Re2NbTaHf2 (C2/m) / PBE / cell volume V: 224.2 Å³ / number of atoms in the cell: 12
Mo4Fe5Mg3O16 (P-1) / r2SCAN+U / cell volume V: 316.1 Å³ / number of atoms in the cell: 28
Ga5NP3As (R3m) / PET-OMAD-S+D3(BJ) (machine-learned potential) / cell volume V (hexagonal axes, 30 atoms): 547.8 Å³
AlNaGe2O6 clinopyroxene / r2SCAN / cell volume V: 442.0 Å³ / number of formula units Z: 4 / volume per atom: 11.05 Å³
Ag2CuCoCa4N2 (I4/mmm) / PBEsol / cell volume V: 358.3 Å³ / number of formula units Z: 2
SnHf5N6 (C2/m) / PBEsol / cell volume V (Z = 2): 289.4 Å³ / volume per atom: 12.06 Å³
Sr16OsV7O32 (Pmmm) / r2SCAN+U / cell volume V (Z = 1): 745.4 Å³
Mo5W2 (I4/mmm) / PBEsol / cell volume V (Z = 2): 215.9 Å³
SnZnMg3SiO8 (R3m) / PBEsol / cell volume V (hexagonal axes): 440.3 Å³ / number of formula units Z: 3 / volume per atom: 10.48 Å³
CuO (F-43m) / r2SCAN / cell volume V (8 atoms): 89.28 Å³
Ba2LaRuO6 (P-1) / SevenNet-0 (machine-learned potential) / cell volume V: 161.4 Å³ / number of formula units Z: 1
CuAgSr2 (R3m) / MACE-MPA-0 (machine-learned potential) / cell volume V (hexagonal axes, Z = 3): 422.9 Å³